At the LDA against the same mixture level, Li2PbSn2 (Cmmm) (compare: mixture) shows a LDA energy relative to the mixture of competing phases of 39 meV/atom. According to LDA against the same mixture, Li6PbSi (P4/mmm) (compare: mixture) has a LDA energy relative to the mixture of competing phases of 34 meV/atom. According to LDA against the same mixture, ZnSc2Se4 (Fd-3m) (compare: mixture) has a LDA energy relative to the mixture of competing phases of 27 meV/atom. According to LDA against the same mixture, NOS2U2 (P-4m2) (compare: mixture) has a LDA energy relative to the mixture of competing phases of 9 meV/atom.